In experiments on AlF3 (R-3c), the density is 3.1 g/cm³ (trigonal) and the cohesive energy is 2067.5 kJ/mol (298 K, enthalpy of atomisation at 298.15 K). Calculations on α-aluminum fluoride (space group #167) with r2SCAN yield a crystal density of 3.24 g/cm^3, an energy above the convex hull of competing phases of -3833 meV per atom and a cohesive energy of 5.43 eV atom⁻¹.
With r2SCAN, we obtain for NdNi4Al (space group Cmmm) a crystal density of 7.84 g/cm^3, an energy above the convex hull of competing phases of -26 meV per atom and a total density of states (TDOS) at E_F of 0.44 per eV per atom.
With r2SCAN, we obtain for NiSmBC (space group #129) a crystal density of 7.61 g/cm^3, an energy above the convex hull of competing phases of -19 meV per atom and a total density of states (TDOS) at E_F of 0.19 per eV per atom.
Calculations on Co6MgLa8 (space group #148) with r2SCAN yield a crystal density of 6.28 g/cm^3, a cohesive energy of 4.06 eV atom⁻¹ and a total density of states (TDOS) at E_F of 0.67 per eV per atom.
With r2SCAN, we obtain for Be5Mn3Nb3Mg (space group #156) a crystal density of 5.65 g/cm^3, an energy above the convex hull of competing phases of 138 meV per atom, a cohesive energy of 4.16 eV atom⁻¹ and a total density of states (TDOS) at E_F of 0.59 per eV per atom.
In the lab, ThBeN2 (hexagonal) shows a density of 9.464 g/cm³ (X-ray density). Calculations on ThBeN2 (space group #11) with SCAN yield a crystal density of 8.87 g/cm^3.
Calculations on BeSiB2As4 (space group #82) with r2SCAN yield a crystal density of 4.60 g/cm^3, an energy above the convex hull of competing phases of 77 meV per atom and a cohesive energy of 4.16 eV atom⁻¹.
With r²SCAN+rVV10, we obtain for Sr3Te4 (space group #12) a crystal density of 4.78 g/cm^3 and a cohesive energy of 3.88 eV atom⁻¹.
With r2SCAN, we obtain for W7Re2B4C7 (space group P3m1) a crystal density of 14.80 g/cm^3, an energy above the convex hull of competing phases of 27 meV per atom, a cohesive energy of 7.68 eV atom⁻¹ and a total density of states (TDOS) at E_F of 0.20 per eV per atom.
With r2SCAN, we obtain for Fe78Si13B9 amorphous alloy (at.%) (remark: a learned potential made the glass) a volumetric mass density of 7.07 g/cm^3.
With r2SCAN, we obtain for W3SiN6 (space group #143) a crystal density of 10.25 g/cm^3, an energy above the convex hull of competing phases of 18 meV per atom, a cohesive energy of 6.45 eV atom⁻¹ and a total density of states (TDOS) at E_F of 0.01 per eV per atom.
With r2SCAN, we obtain for V3Ta2C2N3 (space group #187) a crystal density of 9.889 g/cm^3, an average nearest-neighbor distance ⟨d_NN⟩ of 2.123 Å, a lattice parameter a of 2.872 Å, a unit-cell parameter c of 13.65 Å and an avg. NN distance at the V site (6 neighbors) of 2.105 Å.
With r²SCAN+rVV10, we obtain for Al3AsSe3 (space group R3m) a crystal density of 3.95 g/cm^3, an energy above the convex hull of competing phases of 45 meV per atom and a cohesive energy of 4.04 eV atom⁻¹.
Calculations on Mn2BN (space group #187) with r2SCAN yield a crystal density of 7.05 g/cm^3, an energy above the convex hull of competing phases of 610 meV per atom, a cohesive energy of 4.44 eV atom⁻¹ and a total density of states (TDOS) at E_F of 0.49 per eV per atom.
Calculations on FePd (iron palladium) (space group #166) with r2SCAN yield a crystal density of 9.76 g/cm^3, a cohesive energy of 4.44 eV atom⁻¹ and a total density of states (TDOS) at E_F of 0.819 per eV per atom.
With r2SCAN, we obtain for NaGeB6 (space group #64) a crystal density of 3.48 g/cm^3, an energy above the convex hull of competing phases of 31 meV per atom and a cohesive energy of 5.33 eV atom⁻¹.
Calculations on amorphous Hf95Al5 oxynitride with 48% N with r²SCAN+rVV10 (remark: a learned potential made the glass) yield a mass per unit volume of 9.874 g/cm^3, a Young's modulus of elasticity of 165.470 GPa, a ⟨CN_cation⟩ of 5.863, a mean bond distance of 2.124 Å and a formation energy per atom of -2.707 eV atom⁻¹.
With r²SCAN+rVV10, we obtain for CoCu9O5 (space group #13) a crystal density of 6.23 g/cm^3, an energy above the convex hull of competing phases of 167 meV per atom and a cohesive energy of 4.22 eV atom⁻¹.
Calculations on Sn2Zr (space group #70) with r2SCAN yield a crystal density of 7.97 g/cm^3, an energy above the convex hull of competing phases of -46 meV per atom, a cohesive energy of 4.47 eV atom⁻¹ and a total density of states (TDOS) at E_F of 0.34 per eV per atom.
Calculations on Fe3Tl2RbO6 (space group #4) with r²SCAN+rVV10 yield a crystal density of 5.92 g/cm^3, an energy above the convex hull of competing phases of 54 meV per atom and a cohesive energy of 4.59 eV atom⁻¹.
Calculations on Ni80Si20 amorphous alloy (at.%) with r2SCAN (remark: a learned potential made the glass) yield a mass per unit volume of 8.112 g/cm^3, an average coordination number of 12.152, a mean bond distance of 2.465 Å and a formation energy per atom of -0.230 eV atom⁻¹.
With r2SCAN, we obtain for CoBa4 (space group #221) a crystal density of 4.201 g/cm^3, an average nearest-neighbor distance ⟨d_NN⟩ of 3.367 Å, a lattice parameter a of 6.218 Å and an avg. NN distance at the Co site (6 neighbors) of 3.109 Å.
Calculations on In5Sb (space group #189) with r2SCAN yield a crystal density of 7.17 g/cm^3.
With r²SCAN+rVV10, we obtain for YRbTe2 (space group #166) a crystal density of 4.85 g/cm^3, an energy above the convex hull of competing phases of -140 meV per atom and a cohesive energy of 4.21 eV atom⁻¹.
With r²SCAN+rVV10, we obtain for SnTe2S6 (space group #12) a crystal density of 4.29 g/cm^3.
Calculations on ZnCa3O4 (space group #139) with r2SCAN yield a crystal density of 4.058 g/cm^3, an average nearest-neighbor distance ⟨d_NN⟩ of 2.244 Å, a lattice parameter a of 4.716 Å, a unit-cell parameter c of 9.186 Å and an avg. NN distance at the Ca site (6 neighbors) of 2.358 Å.
Calculations on Ti3MgO6 (space group #148) with r²SCAN+U yield a crystal density of 4.03 g/cm^3 and an energy above the convex hull of competing phases of 79 meV per atom.
Calculations on CdTbRbTe3 (space group #63) with r²SCAN+rVV10 yield a crystal density of 5.82 g/cm^3 and an energy above the convex hull of competing phases of 0 meV per atom.
Calculations on CoCeB4 (space group #123) with r2SCAN yield a crystal density of 6.59 g/cm^3, an energy above the convex hull of competing phases of -21 meV per atom, a cohesive energy of 6.17 eV atom⁻¹ and a total density of states (TDOS) at E_F of 0.57 per eV per atom.
Calculations on In2Au4SbBi (space group F222) with PBEsol yield a crystal density of 12.13 g/cm^3 and an average nearest-neighbor distance ⟨d_NN⟩ of 2.805 Å.
With r²SCAN+rVV10, we obtain for CrB31N32 (space group Imm2) a crystal density of 2.41 g/cm^3 and a cohesive energy of 6.81 eV atom⁻¹.
With r2SCAN, we obtain for Pt2SmGe2 (space group #129) a crystal density of 12.2 g/cm^3.